Simulation summary

When V(OH)Cl in R3m is calculated with r²SCAN+U+rVV10, the magnitude of C_Q(O) is 6.62 MHz, the maximum oxygen nuclear quadrupole resonance (NQR) frequency is 1.99 MHz, the principal component of the electric field gradient at the hydrogen site is 4.27 ×10²¹ V/m², the H quadrupolar asymmetry parameter η_Q is 0.00, the magnitude of C_Q(H) is 0.295 MHz and the maximum hydrogen nuclear quadrupole resonance (NQR) frequency is 0.221 MHz. We ran DFT-r2SCAN on La₂Pt₄SbAs₃ in P4̄m2 and found that its magnitude of C_Q(Sb) is 164 MHz and its maximum antimony nuclear quadrupole resonance (NQR) frequency is 49.2 MHz. When ScHfIn₂ in P4/mmm is calculated with DFT-r2SCAN, the magnitude of C_Q(Hf) is 1227 MHz, the maximum hafnium nuclear quadrupole resonance (NQR) frequency is 263 MHz, the principal component of the electric field gradient at the indium site is -14.0 ×10²¹ V/m², the In quadrupolar asymmetry parameter η_Q is 0.00, the magnitude of C_Q(In) is 261 MHz and the maximum indium nuclear quadrupole resonance (NQR) frequency is 43.5 MHz. When K₃Ca₂BiO₆ in C2/m is calculated with DFT-r2SCAN, the magnitude of C_Q(Bi) is 63.8 MHz and the maximum bismuth nuclear quadrupole resonance (NQR) frequency is 10.6 MHz. When La2Pd2Pt5Sb in P4/mbm is calculated with DFT-r2SCAN, the magnitude of C_Q(Pd) is 225 MHz, the maximum palladium nuclear quadrupole resonance (NQR) frequency is 65.0 MHz, the principal component of the electric field gradient at the antimony site is 13.6 ×10²¹ V/m², the Sb quadrupolar asymmetry parameter η_Q is 0.00, the magnitude of C_Q(Sb) is 179 MHz and the maximum antimony nuclear quadrupole resonance (NQR) frequency is 53.6 MHz. We ran r²SCAN+rVV10 on KNaSn₂I₆ in R3 and found that its magnitude of C_Q(Na) is 0.206 MHz and its maximum sodium nuclear quadrupole resonance (NQR) frequency is 0.103 MHz. When C₁₂H₈Br₂MnN₄ in Pnnm is calculated with r²SCAN+rVV10, the magnitude of C_Q(Br) is 83.6 MHz and the maximum bromine nuclear quadrupole resonance (NQR) frequency is 41.8 MHz. We ran DFT-r2SCAN on NaLuMo₂O₈ in I4̄ and found that its magnitude of C_Q(Lu) is 562 MHz and its maximum lutetium nuclear quadrupole resonance (NQR) frequency is 121 MHz. When K₃ScIn₂O₆ in C2/m is calculated with DFT-r2SCAN, the magnitude of C_Q(In) is 109 MHz and the maximum indium nuclear quadrupole resonance (NQR) frequency is 18.1 MHz. When LaMg₁₁Pd in C2/m is calculated with DFT-r2SCAN, the magnitude of C_Q(Pd) is 48.2 MHz and the maximum palladium nuclear quadrupole resonance (NQR) frequency is 13.4 MHz. When Ba2SrTe3 in Immm is calculated with r²SCAN+rVV10, the magnitude of C_Q(Sr) is 10.7 MHz and the maximum strontium nuclear quadrupole resonance (NQR) frequency is 1.75 MHz. We ran r²SCAN+U on La₂MnFeO₆ in C2/m and found that its magnitude of C_Q(Mn) is 26.0 MHz, its maximum manganese nuclear quadrupole resonance (NQR) frequency is 7.60 MHz, its principal component of the electric field gradient at the iron site is -5.12 ×10²¹ V/m² and its Fe quadrupolar asymmetry parameter η_Q is 0.34. When Hf₂CoAl₃ in P6₃/mmc is calculated with DFT-r2SCAN, the magnitude of C_Q(Co) is 27.1 MHz, the maximum cobalt nuclear quadrupole resonance (NQR) frequency is 5.80 MHz, the principal component of the electric field gradient at the aluminum site is -1.38 ×10²¹ V/m², the Al quadrupolar asymmetry parameter η_Q is 0.35, the magnitude of C_Q(Al) is 4.90 MHz and the maximum aluminum nuclear quadrupole resonance (NQR) frequency is 1.44 MHz. When CaPdBi in Pnma is calculated with DFT-r2SCAN, the magnitude of C_Q(Pd) is 58.9 MHz, the maximum palladium nuclear quadrupole resonance (NQR) frequency is 17.6 MHz, the principal component of the electric field gradient at the bismuth site is 27.5 ×10²¹ V/m², the Bi quadrupolar asymmetry parameter η_Q is 0.06, the magnitude of C_Q(Bi) is 281 MHz and the maximum bismuth nuclear quadrupole resonance (NQR) frequency is 46.8 MHz. We ran r²SCAN+rVV10 on C₉H₆F₃NOS in P2₁ and found that its magnitude of C_Q(N) is 3.43 MHz, its maximum nitrogen nuclear quadrupole resonance (NQR) frequency is 2.64 MHz, its principal component of the electric field gradient at the sulfur site is 16.5 ×10²¹ V/m², its S quadrupolar asymmetry parameter η_Q is 0.67, its magnitude of C_Q(S) is 27.6 MHz and its maximum sulfur nuclear quadrupole resonance (NQR) frequency is 14.8 MHz. When Mg₃₀NiAlO₃₂ in P4/mmm is calculated with r²SCAN+U, the magnitude of C_Q(Al) is 1.95 MHz and the maximum aluminum nuclear quadrupole resonance (NQR) frequency is 0.585 MHz. When PdAu₂Bi₂Sb₂ in C2/m is calculated with r²SCAN+rVV10, the magnitude of C_Q(Bi) is 284 MHz, the maximum bismuth nuclear quadrupole resonance (NQR) frequency is 47.3 MHz, the principal component of the electric field gradient at the antimony site is 1.90 ×10²¹ V/m², the magnitude of C_Q(Sb) is 24.9 MHz and the maximum antimony nuclear quadrupole resonance (NQR) frequency is 7.43 MHz. We ran DFT-r2SCAN on Ca₂MgAl₃ in R3̄m and found that its magnitude of C_Q(Mg) is 0.878 MHz, its maximum magnesium nuclear quadrupole resonance (NQR) frequency is 0.263 MHz, its principal component of the electric field gradient at the aluminum site is 1.02 ×10²¹ V/m², its Al quadrupolar asymmetry parameter η_Q is 0.62, its magnitude of C_Q(Al) is 3.60 MHz and its maximum aluminum nuclear quadrupole resonance (NQR) frequency is 1.01 MHz. When CrZrO4 in P2/c is calculated with r²SCAN+U, the magnitude of C_Q(Zr) is 29.5 MHz and the maximum zirconium nuclear quadrupole resonance (NQR) frequency is 7.89 MHz. We ran DFT-r2SCAN on Na₂LaSbS₄ in Imma and found that its magnitude of C_Q(Sb) is 17.5 MHz and its maximum antimony nuclear quadrupole resonance (NQR) frequency is 5.26 MHz. We ran DFT-r2SCAN on ilmenite-type ZnGeO3 in R-3 and found that its magnitude of C_Q(Ge) is 8.63 MHz, its maximum germanium nuclear quadrupole resonance (NQR) frequency is 1.44 MHz, its principal component of the electric field gradient at the oxygen site is -7.36 ×10²¹ V/m², its O quadrupolar asymmetry parameter η_Q is 0.42, its magnitude of C_Q(O) is 4.55 MHz and its maximum oxygen nuclear quadrupole resonance (NQR) frequency is 1.32 MHz. We ran DFT-r2SCAN on Mg₆NbGa₁₂ in R3̄ and found that its magnitude of C_Q(Nb) is 15.6 MHz and its maximum niobium nuclear quadrupole resonance (NQR) frequency is 2.60 MHz. We ran r²SCAN+U on Cs₂Co(SO₄)₂·6H₂O in P2₁/c and found that its magnitude of C_Q(Co) is 108 MHz, its maximum cobalt nuclear quadrupole resonance (NQR) frequency is 22.9 MHz, its principal component of the electric field gradient at the sulfur site is -0.64 ×10²¹ V/m², its S quadrupolar asymmetry parameter η_Q is 0.89, its magnitude of C_Q(S) is 1.08 MHz and its maximum sulfur nuclear quadrupole resonance (NQR) frequency is 0.609 MHz. We ran DFT-r2SCAN on Sc₈MgNi₂ in C2/m and found that its magnitude of C_Q(Ni) is 26.8 MHz and its maximum nickel nuclear quadrupole resonance (NQR) frequency is 13.4 MHz. When C₁₂H₁₀Br₂N₂ in P2₁/c is calculated with r²SCAN+rVV10, the magnitude of C_Q(Br) is 528 MHz and the maximum bromine nuclear quadrupole resonance (NQR) frequency is 264 MHz. When LiMnF₅ in Pmmn is calculated with r²SCAN+U, the magnitude of C_Q(Mn) is 86.9 MHz and the maximum manganese nuclear quadrupole resonance (NQR) frequency is 26.1 MHz. We ran DFT-r2SCAN on Rb₂Pt(IO₃)₆ in R3̄ and found that its magnitude of C_Q(I) is 910 MHz and its maximum iodine nuclear quadrupole resonance (NQR) frequency is 268 MHz. When TlAgTiF₆ in P3 is calculated with DFT-r2SCAN, the magnitude of C_Q(Ti) is 2.89 MHz and the maximum titanium nuclear quadrupole resonance (NQR) frequency is 0.619 MHz. When LiCu2AsSe4 in I-42m is calculated with DFT-r2SCAN, the magnitude of C_Q(Cu) is 3.14 MHz, the maximum copper nuclear quadrupole resonance (NQR) frequency is 1.57 MHz, the principal component of the electric field gradient at the arsenic site is 1.36 ×10²¹ V/m², the As quadrupolar asymmetry parameter η_Q is 0.00, the magnitude of C_Q(As) is 10.2 MHz and the maximum arsenic nuclear quadrupole resonance (NQR) frequency is 5.10 MHz. When PdVTe₄ in Cm is calculated with r²SCAN+rVV10, the magnitude of C_Q(V) is 3.67 MHz and the maximum vanadium nuclear quadrupole resonance (NQR) frequency is 0.785 MHz. When ScMgZnAl in Pmmm is calculated with DFT-r2SCAN, the magnitude of C_Q(Mg) is 6.34 MHz, the maximum magnesium nuclear quadrupole resonance (NQR) frequency is 1.90 MHz, the principal component of the electric field gradient at the zinc site is 2.26 ×10²¹ V/m², the Zn quadrupolar asymmetry parameter η_Q is 0.79, the magnitude of C_Q(Zn) is 6.67 MHz and the maximum zinc nuclear quadrupole resonance (NQR) frequency is 1.83 MHz. When ZrTiW in Imma is calculated with DFT-r2SCAN, the magnitude of C_Q(Ti) is 16.6 MHz, the maximum titanium nuclear quadrupole resonance (NQR) frequency is 3.30 MHz, the principal component of the electric field gradient at the tungsten site is 19.4 ×10²¹ V/m² and the W quadrupolar asymmetry parameter η_Q is 0.95.